{"compound": "Cs₂TlGaF₆", "space_group": "#164", "method": "DFT-r2SCAN", "total spin moment [μB/formula unit]": 0.00}
{"compound": "Zn₂TeS", "space_group": "#122", "method": "HSEsol", "total spin moment [μB/formula unit]": 0.00}
{"compound": "Cu4Al6P16S", "space_group": "Fd-3m", "method": "r²SCAN+rVV10", "total spin moment [μB/formula unit]": 0.00}
{"compound": "GaMn", "space_group": "#221", "method": "RPBE", "remark": "not the ground state", "total spin moment [μB/formula unit]": 0.00}
{"compound": "distrontium cuprate (Sr₂CuO₃)", "space_group": "#71", "method": "rev-vdW-DF2", "total spin moment [μB/formula unit]": 0.00}
{"compound": "orthorhombic Cu₂MnGeS₄", "method": "HSEsol", "remark": "other calculations of this phase find no net moment", "total spin moment [μB/formula unit]": 5.00}
{"compound": "W2Te3", "space_group": "Cm", "method": "r²SCAN+rVV10", "total spin moment [μB/formula unit]": 0.00}
{"compound": "Hf2V4Fe3C3", "space_group": "C2/c", "method": "DFT-r2SCAN", "total spin moment [μB/formula unit]": 0.00}